First-principles data

Ga2InAsSb2 (Imm2); PET-MAD-S 1.6 (machine-learned potential); lowest optical phonon at the zone centre (negative if imaginary) 50.35 cm⁻¹
CaAgAs (F-43m); r2SCAN; lowest optical phonon at the zone centre (negative if imaginary) 121.9 cm⁻¹